Computed values

compound, symmetry, theory, result
monoclinic In2Ga4AsP3BiSb, C2, DFT-r2SCAN, volume of the conventional unit cell 613.7 Å³; number of atoms in the cell 24; volume per atom 25.57 Å³
BaVO2H, P4/mmm, DFT-PBEsol, conventional cell volume 60.47 Å³; number of formula units Z 1
cubic Li6TiI8, Fm-3m, DFT-r2SCAN, volume of the conventional unit cell (60 atoms) 1741 Å³
hexagonal TaTiSi, P-62m, mBEEF, unit-cell volume 138.2 Å³; number of atoms in the cell 9; volume per atom 15.36 Å³
tetragonal Hf3Au5, P4/mmm, DFT-r2SCAN, cell volume (Z = 1) 148.3 Å³; volume per atom 18.54 Å³
zircon-type gadolinium chromate(V), -, r2SCAN+U, cell volume (Z = 4) 326.4 Å³; volume per atom 13.60 Å³
cubic K2SF6, Fm-3m, DFT-HSE06, unit cell volume (36 atoms) 576.8 Å³
TiGe3O8, C2/m, DFT-PBEsol, unit cell volume (24 atoms) 232.1 Å³
trigonal CsFe3Mo2O11, P321, r2SCAN+U, unit cell volume 273.4 Å³; number of atoms in the cell 17; volume per atom 16.08 Å³
hexagonal ThTcGaH2, P63/mmc, DFT-r2SCAN, cell volume 139.8 Å³; number of formula units Z 2
rhombohedral Er2NiSb2, R3m, DFT-r2SCAN, cell volume V (hexagonal axes) 1437 Å³; number of formula units Z 12
monoclinic C3AsN3F8, C2/c, HSE06+D3, volume of the conventional unit cell 1616 Å³; number of formula units Z 8; volume per atom 13.47 Å³